Boltzmann equation in r2SCAN+U, with V's mass set to 300 run on VB2O4 (space group C2/c), temperature: 300, mass of: V, mass: 300.0 (remark: without scattering by spins) finished: b-axis κ_L at 300 K (r2SCAN+U, phonon BTE, one element's mass altered) = 37.52 W m⁻¹ K⁻¹, r²SCAN+U Boltzmann transport lattice thermal conductivity κ_lat along c at 300 K with one element assigned a different mass = 46.75 W m⁻¹ K⁻¹